First-principles data

At the DFT-LDA level, Bi2FeAlO6 (Pmm2) (remark: not the ground state) shows a magnetic moment of 5.0 μB per formula unit.

At the r²SCAN+rVV10 level, CaPtSb (Pnma) shows a net moment per formula unit of 0.00 μB.

According to r²SCAN, La2MgTeSe3 (Pnma) has a magnetic moment of 0.00 μB per formula unit.

At the r²SCAN level, Tb2Fe3Al (R-3m) (remark: 4f moments left out) shows a magnetic moment per formula unit of 0.00 μB.

According to r²SCAN+rVV10, CsMnOSe (P4/nmm) (remark: not the ground state) has a total spin moment of 4.00 μB/formula unit.

At the GGA-PBE level, MnPO3 (C2/m) (remark: another spin order may be lower) shows a magnetic moment of 5.0 μB/formula unit.

According to r²SCAN, magnesium selenide (I-43d) has a magnetic moment per formula unit of 0.00 μB.

At the HSE level, double perovskite Pb2MgTeO6 (R-3) shows a net moment of 0.00 μB/formula unit.